Computed values

YScO3 (001) (Pnma) on an Au (110) (Fm-3m) substrate | r²SCAN+rVV10 (remark: this method missed its lab check) | zero-frequency relative permittivity of the film in the normal direction: 24.0